Simulation summary

r2SCAN+U predicts that Zn2NiF6 (C2/m) has a b-axis hole mass m_h,b of 1.9 m0, a m_h at 25° to the (001) plane normal of 6.7 m0 and a m_h* along [10−1] of 18 m0.
r²SCAN gives BaCaSi2 (Amm2) a single-crystal elastic constant C44 of 25.3 GPa, a single-crystal elastic constant C55 of 20.7 GPa and a single-crystal elastic constant C66 of 46.2 GPa.
r2SCAN+rVV10 predicts that AlGeI (Cmcm) has an EFG tensor eigenvalue V_zz for Al of -5.81 ×10²¹ V/m², an asymmetry parameter η of the Al EFG tensor of 0.43, a magnitude of e²qQ/h at the Al site of 20.6 MHz, a highest NQR transition frequency for Al of 5.97 MHz, an EFG tensor eigenvalue V_zz for Ge of -7.33 ×10²¹ V/m² and an asymmetry parameter η of the Ge EFG tensor of 0.69.
MACE-MPA-0 (machine-learned potential) gives Ru2Co11NiZn2 (I4/mmm) an average volume per atom of 11.7 A^3/atom.
r²SCAN gives La2PdCuGe4 (Amm2) a magnitude of e²qQ/h at the Cu site of 3.44 MHz and a highest NQR transition frequency for Cu of 1.77 MHz.
r²SCAN predicts that Ba3AuAl4 (Pmmn) has an average volume per atom of 31.9 A^3/atom.
r2SCAN+U predicts that BaNi2Sc8O15 (Cmc2_1) has a per-atom electron population of the occupied O(2p) states of 5.0 and an oxygen 2p band centre (filled states only, valence band top at zero) of -2.12 eV.
r²SCAN predicts that Co2VSi (Fm-3m) has a R at λ = 450 nm of 62 %, a R at λ = 550 nm of 50 %, a R at λ = 633 nm of 44 % and a R at λ = 650 nm of 43 %.
r²SCAN predicts that NbB2 (I41/amd) has a mean Bader atomic volume of niobium of 11.2 Å³ and a mean Bader atomic volume of boron of 8.2 Å³.
r2SCAN+SOC predicts that hole transport in massicot (plumbous oxide) has a Seebeck coefficient (1e+18 cm⁻³ doping, 600 K) of 823 μV K⁻¹, a Seebeck coefficient (1e+19 cm⁻³ doping, 600 K) of 624 μV K⁻¹, a Seebeck coefficient (1e+20 cm⁻³ doping, 600 K) of 426 μV K⁻¹ and a Seebeck coefficient (1e+21 cm⁻³ doping, 600 K) of 229 μV K⁻¹.
r2SCAN+rVV10 gives barium diiodide (BaI2) (P-62m) (calculated at 300 K) a 100 × F_cubic/F_harmonic at classical thermal displacements of 21, a 100 × τ_4ph⁻¹/τ_total⁻¹ for heat-carrying modes of 18 and a Wigner coherence term as a percentage of total κ_L of 36.
r²SCAN predicts that Rh3PdPt12 (P4/mmm) has a per-atom electron population of the occupied Rh(4d) states of 8.2, an occupied Rh 4d band center relative to the Fermi level of -2.67 eV, a per-atom electron population of the occupied Pd(4d) states of 9.2, an occupied Pd 4d band center relative to the Fermi level of -2.87 eV, a per-atom electron population of the occupied Pt(5d) states of 8.9 and an occupied Pt 5d band center relative to the Fermi level of -3.54 eV.
r2SCAN+rVV10 gives a tetragonal LaOBr(001)/cubic CoSi2(110) junction (remark: this method missed its lab check) an out-of-plane static ε_r of the film of 11.1.
r²SCAN gives BaFe2As2 (I4/mmm) a mean force-constant self-term for Ba of 52 N/m, a mean force-constant self-term for Fe of 126 N/m and a mean force-constant self-term for As of 132 N/m.
Boltzmann equation in PET-OMat, on a structure that the potential relaxed and DFT didn't predicts that Ni6GeO8 (Fm-3m) (temperature: 300) has a κ_C/(κ_P + κ_C) at room temperature (phonon BTE, ML potential) of 4.01 %, a fraction of the scattering of heat-carrying phonons arising from four-phonon (4ph) processes at room temperature in a Boltzmann transport calculation with a machine learning interatomic potential (MLIP) of 5.2 %, a phonon mean free path at which the normalized cumulative κ_L reaches 0.5 (BTE with an MLFF, T = 300 K) of 59.6 nm, a MLIP lattice thermal conductivity in the a direction at room temperature from the phonon BTE of 10.98 W/m-K, a κ_L along b at room temperature (BTE, MLIP) of 10.98 W/m-K and a c-axis lattice thermal conductivity at room temperature from the Boltzmann transport equation with a machine-learned potential of 10.98 W/m-K.
r2SCAN+U gives Cu3Ti2Ta2O12 (C2/m) a closest Cu–O contact distance of 1.96 Å, a closest Ti–O contact distance of 1.97 Å and a closest Ta–O contact distance of 1.98 Å.